Simulation summary

## brannerite-type ZnV$_2$O$_6$, silicon atom occupying a vanadium lattice site ($\mathrm{Si_{V}}$)
r²SCAN with HSE06 band edges results
E$_{ZPL}$ (electron capture, initial charge 0): 2.54 eV
structural relaxation energy after a defect of charge 0 captures an electron: 0.96 eV
mean phonon energy E$_{ph}$ for capture of an electron by the 0 charge state: 64 meV
S (Huang–Rhys, lower bound) for e⁻ capture at q = 0: 15.1
peak emission energy E$_{em}$ for electron capture at charge 0 (if radiative): 1.57 eV

## S4 Sc2 Sr1 (space group Pnma), scandium-on-strontium antisite ($\mathrm{Sc_{Sr}}$)
r²SCAN with HSE06 band edges results
remark: further charges may be stable
no-phonon line energy for hole trapping by the defect in charge state 0: 1.89 eV
Franck–Condon relaxation energy on hole trapping by the 0 charge state: 0.35 eV
mean energy of the phonons coupled to hole capture by a centre of charge 0: 34 meV
lower bound on the electron–phonon coupling strength (Huang–Rhys S) for hole capture at defect charge 0: 10.3
classical barrier for nonradiative hole capture in charge state 0: 1.69 eV
PL peak position for radiative hole capture by the 0 charge state: 1.54 eV

## Bi3 In5 S12 (space group C2/m), nitrogen atom occupying a sulfur lattice site ($\mathrm{N_{S}}$), site 4i at 0.19 0 0.35
r²SCAN with HSE06 band edges results
E$_{ZPL}$ (electron capture, initial charge 0): 1.52 eV
structural relaxation energy after a defect of charge 0 captures an electron: 0.79 eV
mean phonon energy E$_{ph}$ for capture of an electron by the 0 charge state: 21 meV
S (Huang–Rhys, lower bound) for e⁻ capture at q = 0: 37.2
classical nonradiative multiphonon (NMP) barrier for electron capture in charge state 0: 0.17 eV
peak emission energy E$_{em}$ for electron capture at charge 0 (if radiative): 0.74 eV

## hexagonal InGaO3 (space group P63/mmc), N on O's site, site 2b at 0 0 0.25
r²SCAN with HSE06 band edges results
no-phonon line energy for hole trapping by the defect in charge state -1: 2.77 eV
Franck–Condon relaxation energy on hole trapping by the -1 charge state: 1.26 eV
mean energy of the phonons coupled to hole capture by a centre of charge -1: 43 meV
lower bound on the electron–phonon coupling strength (Huang–Rhys S) for hole capture at defect charge -1: 29.6
classical barrier for nonradiative hole capture in charge state -1: 0.45 eV
PL peak position for radiative hole capture by the -1 charge state: 1.51 eV

## Al8 As7 Sb1 (space group F$\bar{4}$3m), oxygen atom occupying an antimony lattice site ($\mathrm{O_{Sb}}$)
DFT-HSE06 results
no-phonon line energy for hole trapping by the defect in charge state 0: 1.19 eV
Franck–Condon relaxation energy on hole trapping by the 0 charge state: 0.47 eV
mean energy of the phonons coupled to hole capture by a centre of charge 0: 33 meV
lower bound on the electron–phonon coupling strength (Huang–Rhys S) for hole capture at defect charge 0: 14.6
classical barrier for nonradiative hole capture in charge state 0: 0.27 eV
PL peak position for radiative hole capture by the 0 charge state: 0.72 eV

## Ag1 Cu2 Se4 Ta1 (space group P$\bar{4}$2m), hydrogen interstitial ($\mathrm{H_{i}}$)
r²SCAN+rVV10 with HSE06 band edges results
no-phonon line energy for hole trapping by the defect in charge state -1: 1.28 eV
Franck–Condon relaxation energy on hole trapping by the -1 charge state: 0.24 eV
PL peak position for radiative hole capture by the -1 charge state: 1.05 eV
PL band width W(300 K) for hole capture by the -1 state: 0.27 eV

## HfZrO4 (space group P21), Y on Hf's site
r²SCAN with HSE06 band edges results
E$_{ZPL}$ (electron capture, initial charge 0): 4.88 eV
mean phonon energy E$_{ph}$ for capture of an electron by the 0 charge state: 52 meV
S (Huang–Rhys, lower bound) for e⁻ capture at q = 0: 21.5
classical nonradiative multiphonon (NMP) barrier for electron capture in charge state 0: 3.15 eV
peak emission energy E$_{em}$ for electron capture at charge 0 (if radiative): 3.76 eV

## F2 Na1 O2 V1 (space group P2$_1$), sodium-site vacancy ($\mathrm{v_{Na}}$)
r²SCAN with HSE06 band edges results
E$_{ZPL}$ (electron capture, initial charge 0): 2.69 eV
structural relaxation energy after a defect of charge 0 captures an electron: 1.71 eV
mean phonon energy E$_{ph}$ for capture of an electron by the 0 charge state: 57 meV
S (Huang–Rhys, lower bound) for e⁻ capture at q = 0: 30.2
classical nonradiative multiphonon (NMP) barrier for electron capture in charge state 0: 0.14 eV
peak emission energy E$_{em}$ for electron capture at charge 0 (if radiative): 0.99 eV

## O5 V2 (space group Pnma), lithium interstitial ($\mathrm{Li_{i}}$)
r²SCAN+rVV10 with HSE06 band edges results
remark: further charges may be stable
no-phonon line energy for hole trapping by the defect in charge state 0: 3.07 eV
Franck–Condon relaxation energy on hole trapping by the 0 charge state: 0.38 eV
mean energy of the phonons coupled to hole capture by a centre of charge 0: 77 meV
lower bound on the electron–phonon coupling strength (Huang–Rhys S) for hole capture at defect charge 0: 5.0
classical barrier for nonradiative hole capture in charge state 0: 4.72 eV
PL peak position for radiative hole capture by the 0 charge state: 2.69 eV

## Ga6 O14 Sr5 (space group P2$_1$/c), gallium-site vacancy ($\mathrm{V_{Ga}}$), site 4e at 0.39 0.06 0.21
r²SCAN with HSE06 band edges results
remark: further charges may be stable
no-phonon line energy for hole trapping by the defect in charge state -3: 2.40 eV
Franck–Condon relaxation energy on hole trapping by the -3 charge state: 0.91 eV
PL peak position for radiative hole capture by the -3 charge state: 1.49 eV

## Mg4 S1 Te3 (space group Pmn2$_1$), sulfur-site vacancy ($\mathrm{V_{S}}$)
r²SCAN+rVV10 with HSE06 band edges results
remark: further charges may be stable
E$_{ZPL}$ (electron capture, initial charge +2): 1.95 eV
structural relaxation energy after a defect of charge +2 captures an electron: 1.14 eV
mean phonon energy E$_{ph}$ for capture of an electron by the +2 charge state: 13 meV
S (Huang–Rhys, lower bound) for e⁻ capture at q = +2: 87.4
classical nonradiative multiphonon (NMP) barrier for electron capture in charge state +2: 0.14 eV
peak emission energy E$_{em}$ for electron capture at charge +2 (if radiative): 0.81 eV

## As4 Ga2 Mg1 Sn1 (space group I$\bar{4}$2m), magnesium-site vacancy ($\mathrm{V_{Mg}}$)
r²SCAN+rVV10 with HSE06 band edges results
no-phonon line energy for hole trapping by the defect in charge state +1: 0.63 eV
Franck–Condon relaxation energy on hole trapping by the +1 charge state: 0.42 eV
mean energy of the phonons coupled to hole capture by a centre of charge +1: 14 meV
lower bound on the electron–phonon coupling strength (Huang–Rhys S) for hole capture at defect charge +1: 29.8
classical barrier for nonradiative hole capture in charge state +1: 0.03 eV

## TbPO4 (space group I41/amd), Ca on Tb's site
r²SCAN with HSE06 band edges results
remark: further charges may be stable
E$_{ZPL}$ (electron capture, initial charge 0): 6.67 eV
structural relaxation energy after a defect of charge 0 captures an electron: 1.29 eV
mean phonon energy E$_{ph}$ for capture of an electron by the 0 charge state: 76 meV
S (Huang–Rhys, lower bound) for e⁻ capture at q = 0: 16.9
classical nonradiative multiphonon (NMP) barrier for electron capture in charge state 0: 5.58 eV
peak emission energy E$_{em}$ for electron capture at charge 0 (if radiative): 5.37 eV

## Li2GeF6 (space group P42/mnm), Sb on Ge's site
r²SCAN with HSE06 band edges results
no-phonon line energy for hole trapping by the defect in charge state 0: 5.41 eV
Franck–Condon relaxation energy on hole trapping by the 0 charge state: 2.06 eV
mean energy of the phonons coupled to hole capture by a centre of charge 0: 66 meV
lower bound on the electron–phonon coupling strength (Huang–Rhys S) for hole capture at defect charge 0: 31.2
PL peak position for radiative hole capture by the 0 charge state: 3.35 eV

## KPt2S3 (space group R-3m), interstitial H
r²SCAN with HSE06 band edges results
E$_{ZPL}$ (electron capture, initial charge +1): 1.10 eV
structural relaxation energy after a defect of charge +1 captures an electron: 1.09 eV

## Ca2 O7 V2 (space group C2/m), dysprosium atom occupying a calcium lattice site ($\mathrm{Dy_{Ca}}$)
r²SCAN with HSE06 band edges results
remark: further charges may be stable
no-phonon line energy for hole trapping by the defect in charge state 0: 3.72 eV
Franck–Condon relaxation energy on hole trapping by the 0 charge state: 0.84 eV
mean energy of the phonons coupled to hole capture by a centre of charge 0: 93 meV
lower bound on the electron–phonon coupling strength (Huang–Rhys S) for hole capture at defect charge 0: 9.1
classical barrier for nonradiative hole capture in charge state 0: 2.48 eV
PL peak position for radiative hole capture by the 0 charge state: 2.88 eV

## Zr2ON2 (space group P1), Zr vacancy, site 1a at 0.79 0.32 0.04
r²SCAN with HSE06 band edges results
remark: further charges may be stable
E$_{ZPL}$ (electron capture, initial charge +2): 1.33 eV
structural relaxation energy after a defect of charge +2 captures an electron: 1.12 eV

## cubic Lu$_2$O$_3$, fluorine atom occupying an oxygen lattice site ($\mathrm{F_{O}}$)
DD-RSH-CAM results
remark: further charges may be stable
no-phonon line energy for hole trapping by the defect in charge state 0: 6.18 eV
Franck–Condon relaxation energy on hole trapping by the 0 charge state: 1.33 eV
mean energy of the phonons coupled to hole capture by a centre of charge 0: 50 meV
lower bound on the electron–phonon coupling strength (Huang–Rhys S) for hole capture at defect charge 0: 26.6
classical barrier for nonradiative hole capture in charge state 0: 4.45 eV
PL peak position for radiative hole capture by the 0 charge state: 4.86 eV

## Sb2 Si1 Zn1 (space group I$\bar{4}$2d), antimony-on-silicon antisite ($\mathrm{Sb_{Si}}$)
r²SCAN+rVV10 with HSE06 band edges results
remark: further charges may be stable
no-phonon line energy for hole trapping by the defect in charge state 0: 0.76 eV
Franck–Condon relaxation energy on hole trapping by the 0 charge state: 0.12 eV
mean energy of the phonons coupled to hole capture by a centre of charge 0: 17 meV
lower bound on the electron–phonon coupling strength (Huang–Rhys S) for hole capture at defect charge 0: 7.1
classical barrier for nonradiative hole capture in charge state 0: 0.83 eV
PL peak position for radiative hole capture by the 0 charge state: 0.64 eV

## InSiO3 (space group P-31m), C on O's site
r²SCAN with HSE06 band edges results
E$_{ZPL}$ (electron capture, initial charge 0): 2.26 eV
structural relaxation energy after a defect of charge 0 captures an electron: 0.95 eV
mean phonon energy E$_{ph}$ for capture of an electron by the 0 charge state: 70 meV
S (Huang–Rhys, lower bound) for e⁻ capture at q = 0: 13.7
classical nonradiative multiphonon (NMP) barrier for electron capture in charge state 0: 0.45 eV
peak emission energy E$_{em}$ for electron capture at charge 0 (if radiative): 1.31 eV

## ceria (CeO$_2$), aluminum interstitial ($\mathrm{Al_{i}}$)
r²SCAN with HSE06 band edges results
remark: further charges may be stable
no-phonon line energy for hole trapping by the defect in charge state +2: 2.88 eV
Franck–Condon relaxation energy on hole trapping by the +2 charge state: 0.61 eV
mean energy of the phonons coupled to hole capture by a centre of charge +2: 64 meV
lower bound on the electron–phonon coupling strength (Huang–Rhys S) for hole capture at defect charge +2: 9.6
classical barrier for nonradiative hole capture in charge state +2: 2.10 eV
PL peak position for radiative hole capture by the +2 charge state: 2.27 eV

## Br2 La1 S2 Sb1 (space group P2$_1$/c), hydrogen interstitial ($\mathrm{H_{i}}$)
r²SCAN+rVV10 with HSE06 band edges results
E$_{ZPL}$ (electron capture, initial charge 0): 1.57 eV
structural relaxation energy after a defect of charge 0 captures an electron: 1.43 eV

## perovskite YGaO3 (space group Pnma), O vacancy, site 8d at 0.2 0.55 0.7
r²SCAN with HSE06 band edges results
remark: further charges may be stable
no-phonon line energy for hole trapping by the defect in charge state +1: 3.43 eV
Franck–Condon relaxation energy on hole trapping by the +1 charge state: 1.12 eV
mean energy of the phonons coupled to hole capture by a centre of charge +1: 51 meV
lower bound on the electron–phonon coupling strength (Huang–Rhys S) for hole capture at defect charge +1: 22.2
classical barrier for nonradiative hole capture in charge state +1: 1.19 eV
PL peak position for radiative hole capture by the +1 charge state: 2.31 eV

## Li2 O4 Rb2 Si1 (space group P$\bar{1}$), lithium-on-silicon antisite ($\mathrm{Li_{Si}}$)
r²SCAN with HSE06 band edges results
remark: further charges may be stable
no-phonon line energy for hole trapping by the defect in charge state -2: 3.36 eV
Franck–Condon relaxation energy on hole trapping by the -2 charge state: 2.33 eV
mean energy of the phonons coupled to hole capture by a centre of charge -2: 17 meV
lower bound on the electron–phonon coupling strength (Huang–Rhys S) for hole capture at defect charge -2: 138.7
classical barrier for nonradiative hole capture in charge state -2: 0.11 eV
PL peak position for radiative hole capture by the -2 charge state: 1.03 eV

## Ca2 O8 Zr3 (space group C2/m), fluorine atom occupying an oxygen lattice site ($\mathrm{F_{O}}$), site 4i at 0.4 0 0.57
r²SCAN with HSE06 band edges results
remark: further charges may be stable
no-phonon line energy for hole trapping by the defect in charge state 0: 4.70 eV
Franck–Condon relaxation energy on hole trapping by the 0 charge state: 1.12 eV
mean energy of the phonons coupled to hole capture by a centre of charge 0: 63 meV
lower bound on the electron–phonon coupling strength (Huang–Rhys S) for hole capture at defect charge 0: 17.8
classical barrier for nonradiative hole capture in charge state 0: 2.83 eV
PL peak position for radiative hole capture by the 0 charge state: 3.57 eV

## Ca1 Sb2 Zn2 (space group P$\bar{3}$m1), antimony-site vacancy ($\mathrm{V_{Sb}}$)
r²SCAN+rVV10 with HSE06 band edges results
remark: further charges may be stable
no-phonon line energy for hole trapping by the defect in charge state -2: 0.31 eV
Franck–Condon relaxation energy on hole trapping by the -2 charge state: 0.19 eV

## Ba6SrZr(BO3)6 (space group R-3), Sr vacancy
r²SCAN with HSE06 band edges results
remark: further charges may be stable
E$_{ZPL}$ (electron capture, initial charge -1): 4.11 eV
structural relaxation energy after a defect of charge -1 captures an electron: 1.19 eV
mean phonon energy E$_{ph}$ for capture of an electron by the -1 charge state: 83 meV
S (Huang–Rhys, lower bound) for e⁻ capture at q = -1: 14.3
classical nonradiative multiphonon (NMP) barrier for electron capture in charge state -1: 1.80 eV
peak emission energy E$_{em}$ for electron capture at charge -1 (if radiative): 2.92 eV

## Ag2 Ba1 Mg1 O8 V2 (space group P$\bar{3}$), molybdenum atom occupying a vanadium lattice site ($\mathrm{Mo_{V}}$)
r²SCAN with HSE06 band edges results
no-phonon line energy for hole trapping by the defect in charge state 0: 3.43 eV
Franck–Condon relaxation energy on hole trapping by the 0 charge state: 1.13 eV
mean energy of the phonons coupled to hole capture by a centre of charge 0: 59 meV
PL peak position for radiative hole capture by the 0 charge state: 2.30 eV
PL band width W(300 K) for hole capture by the 0 state: 0.67 eV

## CdZnTe2 (space group R3m), Te vacancy, site 3a at 0 0 0.62
r²SCAN+rVV10 with HSE06 band edges results
no-phonon line energy for hole trapping by the defect in charge state -2: 1.38 eV
Franck–Condon relaxation energy on hole trapping by the -2 charge state: 0.17 eV
mean energy of the phonons coupled to hole capture by a centre of charge -2: 17 meV
classical barrier for nonradiative hole capture in charge state -2: 2.15 eV
PL peak position for radiative hole capture by the -2 charge state: 1.21 eV
PL band width W(300 K) for hole capture by the -2 state: 0.22 eV

## Ge1 O8 Sn3 (space group Immm), nitrogen atom occupying an oxygen lattice site ($\mathrm{N_{O}}$), site 4h at 0 0.2 0.5
DFT-HSE06 results
no-phonon line energy for hole trapping by the defect in charge state -1: 2.24 eV
Franck–Condon relaxation energy on hole trapping by the -1 charge state: 1.11 eV
mean energy of the phonons coupled to hole capture by a centre of charge -1: 60 meV
lower bound on the electron–phonon coupling strength (Huang–Rhys S) for hole capture at defect charge -1: 18.6
classical barrier for nonradiative hole capture in charge state -1: 0.28 eV
PL peak position for radiative hole capture by the -1 charge state: 1.12 eV

## pyrite-type MgSe$_2$ (space group Pa$\bar{3}$), chlorine atom occupying a selenium lattice site ($\mathrm{Cl_{Se}}$)
r²SCAN with HSE06 band edges results
remark: further charges may be stable
E$_{ZPL}$ (electron capture, initial charge 0): 1.26 eV
structural relaxation energy after a defect of charge 0 captures an electron: 0.43 eV
mean phonon energy E$_{ph}$ for capture of an electron by the 0 charge state: 27 meV
S (Huang–Rhys, lower bound) for e⁻ capture at q = 0: 15.8
classical nonradiative multiphonon (NMP) barrier for electron capture in charge state 0: 0.40 eV
peak emission energy E$_{em}$ for electron capture at charge 0 (if radiative): 0.83 eV

## Ga1 La1 O5 Sr2 (space group Fmmm), magnesium atom occupying a lanthanum lattice site ($\mathrm{Mg_{La}}$)
r²SCAN with HSE06 band edges results
E$_{ZPL}$ (electron capture, initial charge 0): 3.88 eV
structural relaxation energy after a defect of charge 0 captures an electron: 1.37 eV
mean phonon energy E$_{ph}$ for capture of an electron by the 0 charge state: 40 meV
S (Huang–Rhys, lower bound) for e⁻ capture at q = 0: 34.0
classical nonradiative multiphonon (NMP) barrier for electron capture in charge state 0: 1.15 eV
peak emission energy E$_{em}$ for electron capture at charge 0 (if radiative): 2.51 eV